We ran HLE16 on CsLi3Cl4 (space group Cmmm) and found that its direction-averaged optical dielectric constant is 2.273 and its long-wavelength index of refraction (isotropic average) is 1.508.